DFT results

Compound; Space group; System; Method; Remark; Energy relative to the FM-initialized state [meV per Cr atom]
HfCrNb2C4; C2/m; spins alternating (110) planes; MS-PBEl; doubtful: it includes the strain energy of another functional's geometry; 65.16